Calculated properties

Mn8Zn5Al3 (I4/mmm) | DFT-r2SCAN | total magnetic moment per formula unit: 28.46 μB
ScNbCoAl₃ (P6₃mc, hexagonal) | DFT-r2SCAN | total magnetic moment per formula unit: 2.89 μB
Er₂Fe₁₇H (R3̄m, rhombohedral) | DFT-r2SCAN (remark: 4f moments left out) | total magnetic moment per formula unit: 43.41 μB
VS2 (P63mc) | r2SCAN+rVV10 | total magnetic moment per formula unit: 0.00 μB
Cu₂PtNi (R3m, rhombohedral) | DFT-PBEsol (remark: doubtful) | total magnetic moment per formula unit: 0.30 μB
CdMnI4 (Cm) | r2SCAN+rVV10 (remark: the magnetic order is undecided) | total magnetic moment per formula unit: 1.67 μB
beta-zirconium nitride chloride | r2SCAN+D4 | total magnetic moment per formula unit: 0.00 μB
In₂Te (P3̄m1, trigonal) | HSE06+D3 | total magnetic moment per formula unit: 0.00 μB
Mg₁₃Se₇S₆ (P6₃, hexagonal) | DFT-r2SCAN | total magnetic moment per formula unit: 0.00 μB
HfTiTa3Nb3 (R-3m) | DFT-r2SCAN (remark: the magnetic order is undecided) | total magnetic moment per formula unit: 0.71 μB
C₁₀H₄CuN₅O₂ (P1̄, triclinic) | r2SCAN+rVV10 | total magnetic moment per formula unit: 0.00 μB
Li₂IrGa (F4̄3m, cubic) | DFT-r2SCAN | total magnetic moment per formula unit: 0.00 μB
Am₂ReO₅ (I4/m, tetragonal) | DFT-r2SCAN | total magnetic moment per formula unit: 0.00 μB
LaYN₂ (R3̄m, rhombohedral) | DFT-PBE | total magnetic moment per formula unit: 0.00 μB
Sc₄TiNb₄N₂ (I4/mmm, tetragonal) | DFT-r2SCAN | total magnetic moment per formula unit: 0.00 μB
barium disulfide (I4/mcm, tetragonal) | HSEsol | total magnetic moment per formula unit: 0.00 μB
KCoO₂ (I4̄2d, tetragonal) | DFT-PBE | total magnetic moment per formula unit: 0.00 μB
Ir₄Ni₅ (I4/mmm, tetragonal) | DFT-r2SCAN | total magnetic moment per formula unit: 3.96 μB
Pb₂TiVO₆ (Pmm2, orthorhombic) | r2SCAN+U | total magnetic moment per formula unit: 0.00 μB
LiCrO(SO4) (P-1) | r2SCAN+U | total magnetic moment per formula unit: 0.00 μB
PdNi₂ (P3̄m1, trigonal) | WC (remark: doubtful: the cell isn't fully relaxed) | total magnetic moment per formula unit: 0.00 μB
LaRhPb₂ (Cmcm, orthorhombic) | DFT-PBE | total magnetic moment per formula unit: 0.00 μB
CoTi2O2(PO4)2 (P21/c) | r2SCAN+U | total magnetic moment per formula unit: 3.0 μB
GaAlP₂ (R3m, rhombohedral) | DFT-r2SCAN | total magnetic moment per formula unit: 0.00 μB